Simulation summary

Crystal	Space group	Theory	Remark	net magnetization [μB per atom]
Rh7Ga3	C2/m	DFT (PBE)	-	0.00
Li6ZnSi3	P-6m2, #187	r²SCAN+rVV10	-	0.00
MgZn12	R-3, #148	DFT (r2SCAN)	-	0.00
half-Heusler LiMgP	-	hybrid DFT (HSE06)	-	0.00
Cs6Te2S	Immm	DFT (PBE)	-	0.00
Er2MgNi2	Cmmm, #65	DFT (PBEsol)	4f moments left out	0.00
MnBe2B2	I4/mmm	DFT (r2SCAN)	-	0.00
ZrVO3(PO4)	P2_13, #198	DFT (r2SCAN)	-	0.00
Na6Ba2CdO6	P-31m, #162	r²SCAN+rVV10	-	0.00
Rb2NiPdF6	R-3m, #166	r²SCAN+U	-	0.00
Sr3Rh2Si3O12	Ia-3d, #230	DFT (r2SCAN)	-	0.00
MnFeTeO6	P4_2nm, #102	r²SCAN+U	-	0.11
Sr2Pt2In	C2/c, #15	DFT (r2SCAN)	-	0.00
KInS2	R-3m, #166	r²SCAN+rVV10	-	0.00
BaGa2Te4	I422	DFT (r2SCAN)	-	0.00
Cs2AgRhCl6	Fm-3m	r²SCAN+rVV10	-	0.00
ScMg7	R-3m, #166	DFT (r2SCAN)	-	0.00